First-principles data

ZrNiIn5 (P4/mmm)
functional: r²SCAN
colour CIELAB (L*): 81
colour CIELAB (a*): -3
colour CIELAB (b*): -1
colour CIELAB (C*): 4

tetragonal La₂Pd₃AlSi₄ (lanthanum palladium aluminum silicide) (P4̄m2), (112)-oriented surface, top layer Pd, then Si
functional: r²SCAN
work function: 3.85 eV